{"formula": "film of tetragonal ZnP₂(001) on α-NdB₃O₆(10-1)", "xc": "r2SCAN+rVV10 with HSE06 band edges", "remark": "4f levels left out", "valence offset (film less substrate) [eV]": 3.08, "conduction offset (film less substrate) [eV]": -2.25}
{"formula": "P4mm PbTiO3(100) on F-43m CdTe(110)", "xc": "r2SCAN+rVV10 with HSE06 band edges", "valence offset (film less substrate) [eV]": -1.47, "conduction offset (film less substrate) [eV]": 0.0957}
{"formula": "film of pyrochlore Gd₂Ti₂O₇(100) on spinel ZnAl₂S₄(100), fit 2", "xc": "r2SCAN+rVV10 with HSE06 band edges", "remark": "4f levels left out", "valence offset (film less substrate) [eV]": -2.25, "conduction offset (film less substrate) [eV]": -1.17}
{"formula": "film of trigonal Pr₂O₃(0001) on rhombohedral RbErO₂(0001)", "xc": "r2SCAN+rVV10 with HSE06 band edges", "remark": "4f levels left out", "valence offset (film less substrate) [eV]": -3.62, "conduction offset (film less substrate) [eV]": -3.51}
{"formula": "R-3m KLaS2(10-14) on C2/m As2Te3(001)", "xc": "r2SCAN+rVV10 with HSE06 band edges", "valence offset (film less substrate) [eV]": -1.22, "conduction offset (film less substrate) [eV]": 1.56}
{"formula": "film of cubic GaSb(110) on cubic CuI(110)", "xc": "r2SCAN+rVV10 with HSE06 band edges", "remark": "not checked against measurements", "valence offset (film less substrate) [eV]": 0.97, "conduction offset (film less substrate) [eV]": -0.97}
{"formula": "film of cubic Si(110) on cubic AlP(110)", "xc": "r2SCAN+rVV10 with HSE06 band edges", "valence offset (film less substrate) [eV]": 1.13, "lab value": "the interface of AlP with Si: valence band offset = 1.35 eV (Si's edge is the higher)"}
{"formula": "film of cubic HfPdSn(110) on cubic Si(110)", "xc": "r2SCAN+rVV10 with HSE06 band edges", "valence offset (film less substrate) [eV]": 0.20, "conduction offset (film less substrate) [eV]": -0.34}
{"formula": "film of rhombohedral Sr₂NI(10-14) on tetragonal Ba₄As₂O(101)", "xc": "r2SCAN+rVV10 with HSE06 band edges", "valence offset (film less substrate) [eV]": -0.92, "conduction offset (film less substrate) [eV]": 0.75}
{"formula": "film of monoclinic As₂Te₃(201) on tetragonal InGaAs₂(100) [zincblende (110)]", "xc": "r2SCAN+rVV10 with HSE06 band edges", "valence offset (film less substrate) [eV]": -0.37, "conduction offset (film less substrate) [eV]": -0.26}
{"formula": "film of β-YSF(10-10) on cubic PbTiO₃(110)", "xc": "r2SCAN+rVV10 with HSE06 band edges", "valence offset (film less substrate) [eV]": 1.15, "conduction offset (film less substrate) [eV]": 1.98}
{"formula": "film of tetragonal TlInTe₂(110) on trigonal La₂O₂S(0001)", "xc": "r2SCAN+rVV10 with HSE06 band edges", "valence offset (film less substrate) [eV]": 1.23, "conduction offset (film less substrate) [eV]": -1.94}
{"formula": "film of cubic InAs(110) on cubic Cu₃VS₄(110)", "xc": "r2SCAN+rVV10 with HSE06 band edges", "valence offset (film less substrate) [eV]": 0.50, "conduction offset (film less substrate) [eV]": -1.21}
{"formula": "film of monoclinic Sc₂Si₂O₇(010) on orthorhombic K₂S₃(110)", "xc": "r2SCAN+rVV10 with HSE06 band edges", "valence offset (film less substrate) [eV]": -2.82, "conduction offset (film less substrate) [eV]": 1.20}
{"formula": "film of monoclinic CuNbO₃(110) on cubic KBr(100)", "xc": "r2SCAN+rVV10 with HSE06 band edges", "valence offset (film less substrate) [eV]": 1.15, "conduction offset (film less substrate) [eV]": -2.12}
{"formula": "film of fluorite CaF₂(110) on orthorhombic KAuO₂(011)", "xc": "r2SCAN+rVV10 with HSE06 band edges", "valence offset (film less substrate) [eV]": -3.70, "conduction offset (film less substrate) [eV]": 2.89}